DFT results

| Crystal | Space group | Functional | Remark | Result |
|---|---|---|---|---|
| gallium(II) sulfide (GaS) | R3̄m | PBEsol+D3 | - | volume of the unit cell (hexagonal axes, Z = 6) 252.4 Å³ |
| Cu₃AsS₄ | I4̄2m | GGA-PBEsol | - | volume of the unit cell (Z = 2) 285.1 Å³ |
| OsSnTe | Pmn2₁ | GGA-PBE | - | unit-cell volume (6 atoms) 133.8 Å³ |
| ruthenium dioxide (RuO₂) | I4₁/amd | GGA-PBEsol | - | unit-cell volume 141.5 Å³; number of atoms in the cell 12 |
| TaW₂ | Fmmm | r²SCAN | - | cell volume V 196.3 Å³; number of atoms in the cell 12 |
| HfAlC₂ | P4/mmm | WC | - | unit cell volume 45.45 Å³; number of atoms in the cell 4 |
| NiOs3Al4 | Im-3m | PET-OMAD-S (machine-learned potential) | - | unit cell volume 209.1 Å³; number of atoms in the cell 16 |
| PtPb₂ | I4/mcm | GGA-PBEsol | - | volume of the unit cell (Z = 4) 278.4 Å³ |
| Pb₄S₃Te | Cmmm | revM06 | - | unit-cell volume (16 atoms) 466.6 Å³ |
| Co₂CdGe₂ | P3̄m1 | GGA-PBEsol | - | cell volume V 73.25 Å³; number of formula units Z 1 |
| MoRu₃ | P6₃/mmc | r²SCAN | - | cell volume 111.8 Å³; number of atoms in the cell 8; volume per atom 13.97 Å³ |
| Pt2NiCuAl6 | P3m1 | GGA-PBEsol | - | unit cell volume 150.2 Å³; number of formula units Z 1 |
| ZrNbMoN₃ | P3̄m1 | r²SCAN+rVV10 | - | cell volume (12 atoms) 130.7 Å³ |
| Y₄In₂O | I4/mmm | HSE | - | cell volume V (14 atoms) 352.8 Å³; volume per atom 25.20 Å³ |
| AuPdNiGa | Pmmm | MACE-MPA-0 (machine-learned potential) | - | conventional cell volume 58.30 Å³; number of formula units Z 1 |
| Cr3BS6 | R-3 | r²SCAN+rVV10 | - | volume of the unit cell (hexagonal axes, Z = 6) 1012 Å³; volume per atom 16.86 Å³ |
| Sr₂MnOsO₆ | P4/m | r²SCAN | - | volume of the unit cell (40 atoms) 477.6 Å³ |
| K2Zn2O3 | P21/c | r²SCAN | - | cell volume V (Z = 2) 207.1 Å³; volume per atom 14.79 Å³ |
| Ta₄C₃ | P6₃/mmc | GGA-PBEsol | - | volume of the conventional unit cell 171.4 Å³; number of formula units Z 2 |
| sodium aurate (NaAuO₂) | C2/m | GGA-PBEsol | - | unit cell volume (8 atoms) 107.5 Å³ |
| CoRu | Cmme | PET-OMat-S (machine-learned potential) | - | volume of the conventional unit cell 103.2 Å³; number of formula units Z 4 |
| BaHgSe₂ | Pca2₁ | r²SCAN+rVV10 | - | cell volume (Z = 4) 494.9 Å³; volume per atom 30.93 Å³ |
| HP-LaPdSn | - | vdW-DF-cx | - | volume of the unit cell 212.4 Å³; number of atoms in the cell 9 |
| Y₆GaTe₃S₂ | C2/m | r²SCAN+rVV10 | - | unit cell volume (24 atoms) 617.3 Å³ |
| sodium oxide (Na₂O) | P6₃/mmc | GGA-PBE | - | unit cell volume (6 atoms) 82.14 Å³; volume per atom 13.69 Å³ |
| Ga8Sb7P | F-43m | PET-OMAD-S+D3(BJ) (machine-learned potential) | - | cell volume V (64 atoms) 1688 Å³ |
| AuP10 | P-1 | r²SCAN+rVV10 | - | unit cell volume 938.5 Å³; number of atoms in the cell 44 |
| Cs₂Ca₂SbBi | P4mm | rev-vdW-DF2 | - | conventional cell volume 267.1 Å³; number of atoms in the cell 6 |
| Fe₂IrRh₃Pt₃ | Cm | MACE-MPA-0 (machine-learned potential) | not the ground state | unit cell volume 257.9 Å³; number of atoms in the cell 18; volume per atom 14.33 Å³ |
| NbGe3 | P-1 | r²SCAN | - | cell volume (Z = 20) 1454 Å³ |
| Ca₃AlO₄F | I4/mcm | SevenNet-l3i5 (machine-learned potential) | - | unit-cell volume (Z = 4) 450.8 Å³ |
| Au2GaSe3 | Cc | N12 | - | unit cell volume (Z = 4) 593.3 Å³; volume per atom 24.72 Å³ |